RPBE run on merenskyite (palladium ditelluride), under biaxial strain of -1.2% in the (0001) plane finished: D(E) averaged from about 0.2 eV below to about 0.2 eV above EF = 0.498 states/eV per atom, average Fermi velocity = 6.184 10⁵ m/s, total energy per atom referenced to zero strain = 2.676 meV/atom, mean in-plane stress σ∥ (positive = tensile) = -1.287 GPa
DFT-r2SCAN run on cadmium(II) selenide (Fm-3m) (remark: doubtful) finished: D(E) averaged from about 0.2 eV below to about 0.2 eV above EF = 0.062 states/eV per atom
DFT (LDA) run on MoSiC₂ (P3m1), under biaxial strain of +0.8% in the (0001) plane (remark: doubtful) finished: D(E) averaged from about 0.2 eV below to about 0.2 eV above EF = 0.293 states/eV per atom
LAK run on Mn6TaPtN2 (P4/mmm), on the lattice of Mn6RuPtN2 finished: D(E) averaged from about 0.2 eV below to about 0.2 eV above EF = 0.426 states/eV per atom, electron spin polarization in an energy window around EF = -7.63 %, largest on-site spin moment = 3.552 Bohr magnetons
TPSS run on Cd2SeTe (P4/nmm), started as P4/nmm finished: D(E) averaged from about 0.2 eV below to about 0.2 eV above EF = 0.275 states/eV per atom
PW91 run on platinum finished: D(E) averaged from about 0.2 eV below to about 0.2 eV above EF = 1.882 states/eV per atom, average Fermi velocity = 4.097 10⁵ m/s, free-carrier plasma energy averaged over all directions = 8.473 eV, direction-averaged resistivity scaling figure of merit (ρ0λ) = 3.600 10⁻¹⁶ Ω m² [measured: plasma energy 5.1 eV]
rev-vdW-DF2 run on titanium diantimonide (I4/mcm) (remark: doubtful) finished: D(E) averaged from about 0.2 eV below to about 0.2 eV above EF = 0.276 states/eV per atom
DFT-r2SCAN run on titanium mononitride finished: D(E) averaged from about 0.2 eV below to about 0.2 eV above EF = 0.411 states/eV per atom, average Fermi velocity = 7.257 10⁵ m/s
DFT-r2SCAN run on PdPtSn₂ (P-3m1) finished: D(E) averaged from about 0.2 eV below to about 0.2 eV above EF = 0.394 states/eV per atom, average Fermi velocity = 9.236 10⁵ m/s, Voigt–Reuss–Hill shear modulus = 39.49 GPa, E_VRH = 107.5 GPa, elastic stiffness constant C11 = 161.5 GPa, elastic stiffness constant C12 = 120.8 GPa
DFT-PBEsol run on VPtSi, (110)-oriented slab, thickness ≈ 8 Å, indices referred to the ordered cell, Nb substituted for the outermost Si finished: D(E) averaged from about 0.2 eV below to about 0.2 eV above EF = 1.087 states/eV per atom, electron spin polarization in an energy window around EF = -9.29 %, largest on-site spin moment = 1.404 Bohr magnetons
DFT-r2SCAN run on Mn₂SbBi (P-6m2) finished: D(E) averaged from about 0.2 eV below to about 0.2 eV above EF = 0.388 states/eV per atom, average Fermi velocity = 5.709 10⁵ m/s, electron spin polarization in an energy window around EF = -4.51 %, largest on-site spin moment = 3.830 Bohr magnetons
DFT-PBEsol run on CrB-type NbB (Cmcm) finished: D(E) averaged from about 0.2 eV below to about 0.2 eV above EF = 0.234 states/eV per atom, average Fermi velocity = 5.955 10⁵ m/s, free-carrier plasma energy averaged over all directions = 4.889 eV, direction-averaged resistivity scaling figure of merit (ρ0λ) = 13.92 10⁻¹⁶ Ω m²